Simulation summary

Within GGA-PBEsol, B2 Ru1 [Pmmn] is found to have a unit cell volume (6 atoms) of 53.04 Å³. Within PET-OMat-S (machine-learned potential), Co1 Ge2 Y1 [Cmcm] is found to have a unit-cell volume of 285.8 Å³, a number of formula units Z of 4 and a volume per atom of 17.86 Å³. Within r²SCAN+rVV10, Ba1 I1 Te1 [P4/nmm] is found to have a conventional cell volume of 230.8 Å³ and a number of atoms in the cell of 6. Within GFN1-xTB (tight binding), C8 Si1 Sn1 [Cm] is found to have a volume of the unit cell of 157.7 Å³ and a number of formula units Z of 2. As1 Cu1 H1 Tb1 [P4/nmm] was studied in r²SCAN, where its conventional cell volume equals 117.8 Å³, its number of atoms in the cell equals 8 and its volume per atom equals 14.72 Å³. Within r²SCAN+rVV10, I1 In2 Li1 Te3 [Cm] is found to have a cell volume of 498.0 Å³ and a number of formula units Z of 2. Within GGA-PBEsol, Pt1 Ti1 [P4/mmm] is found to have a cell volume of 30.77 Å³, a number of formula units Z of 1 and a volume per atom of 15.38 Å³. NaInSe2 [R-3m] was studied in GGA-PBE, where its cell volume (hexagonal axes) equals 299.1 Å³ and its number of formula units Z equals 3.